CoPdGe (P4/nmm) by r²SCAN -> unit cell volume 81.34 Å³, number of atoms in the cell 6
MnRbP (P4/nmm) by r2SCAN+rVV10 -> unit cell volume 144.3 Å³, number of formula units Z 2
AsH (Cm) by HSE06+D3(BJ) -> unit cell volume 119.8 Å³, number of formula units Z 4
BeS2 (Pa-3) by N12 -> unit cell volume (Z = 4) 163.7 Å³, volume per atom 13.64 Å³